Calculated properties

GaNb2Rh2Sb (I-42d)
functional: DFT (r2SCAN)
heat of formation: -0.6 eV atom⁻¹

CuAl2AsSe2 (I-4m2)
functional: DFT (r2SCAN)
heat of formation: -0.7 eV atom⁻¹